DFT results

* monoclinic Ni4BeSi in C2/m, #12: r²SCAN total spin moment 0.00 μB per formula unit
* orthorhombic K2OsO4 in Amm2, #38: r²SCAN total spin moment 0.00 μB per formula unit
* Ba4PtSn in C2/c: r²SCAN total spin moment 0.40 μB per formula unit
* cubic Zn4As2Br3 in Pa-3, #205: r²SCAN total spin moment 0.00 μB per formula unit
* tetragonal BaEuF4 in I4_1/amd, #141: r²SCAN (remark: the magnetic order is undecided) total spin moment 7.00 μB per formula unit
* PbBiSe2Br in Pnma: HSE total spin moment 0.00 μB per formula unit
* trigonal CoNi2Cu in P3m1, #156: r²SCAN (remark: another spin order may be lower) total spin moment 3.09 μB per formula unit
* orthorhombic Mg3HgO4 in Pmn2_1, #31: r²SCAN total spin moment 0.00 μB per formula unit
* rhombohedral CsCrS2 in R-3m, #166: GGA-PBEsol (remark: other calculations of this phase find no net moment) total spin moment 3.0 μB per formula unit
* monoclinic LiGdAg15In15Se16S16 in P2, #3: r2SCAN+rVV10 (remark: the magnetic order is undecided) total spin moment 7.00 μB per formula unit
* Zr2Ti2Cr3N7 in R3m: GGA-PBEsol (remark: another spin order may be lower) total spin moment 6.65 μB per formula unit
* eta-Nb3Ni2Si: GGA-PBEsol total spin moment 0.00 μB per formula unit
* monoclinic Si2O(BO3)2 in C2, #5: r²SCAN total spin moment 0.00 μB per formula unit
* rhombohedral CsLiPt4Al8 in R-3m, #166: r²SCAN total spin moment 0.00 μB per formula unit
* rhombohedral Ta2VC2 in R3m, #160: r²SCAN total spin moment 0.00 μB per formula unit
* HoFeO3 in Pnma: HSE (remark: 4f moments left out) total spin moment 0.00 μB per formula unit